Calculated properties

Cs4CuAg3Po4 in I-42m, #121 | GGA-PBEsol (remark: doubtful: the cell and its end members may not have kept one structure) | mixing enthalpy with respect to P4/nmm CsAgPo and P4/nmm CsCuPo 5.548 meV/atom